Calculated properties

compound & functional & barrier height for holes going from the first layer to the second layer [eV] & theoretical E$_g$(first layer) [eV] \\
\hline
In$_{0.3125}$Ga$_{0.6875}$As/Al$_{0.5}$Ga$_{0.5}$As$_{0.5}$Sb$_{0.5}$ heterojunction (substrate: In$_{0.375}$Al$_{0.625}$As(001)) & HSE06+SOC & -0.204 & 0.719 \\